| formula | symmetry | case | functional | softest optical mode frequency at q = 0 (negative if unstable) [1/cm] |
|---|---|---|---|---|
| TaW2 | No. 65 | - | PBEsol | 121.4 |
| Ge2Rh2Ti | No. 139 | - | HSE06 | 88.08 |
| As2In5N3 | No. 5 | - | PBEsol | 69.40 |
| Al4PAs3 | Amm2 | - | PBEsol | 70.96 |
| NbSSe3W | No. 156 | - | rVV10 | 20.94 |
| AuO2Rh | No. 194 | - | LDA | 41.16 |
| Zr2S3Se | C2/m | - | PET-MAD-S 1.6+D3(BJ) (machine-learned potential) | 52.88 |
| tetragonal IrV | - | strained +3.6% in shear between [110] and [001] | MACE-MPA-0 (machine-learned potential) | 102.2 |
| LaS2Y | No. 123 | - | HISS | 95.59 |
| BiCa2Sb2 | No. 71 | - | optB88-vdW | 47.71 |